Simulation summary

formula  symmetry  method  remark  result
Li3Co3Cr2O8  F222  r2SCAN+U  -  magnetic moment per formula unit 0.00 μB
Tl2Se5  C2/m  HSEsol  -  total magnetic moment per formula unit 0.00 μB
Na2Sn2Se3  I213  r2SCAN  -  net moment per formula unit 0.00 μB
NaHoIn7  P4/mmm  r2SCAN  4f moments left out  total magnetization per formula unit 0.00 μ_B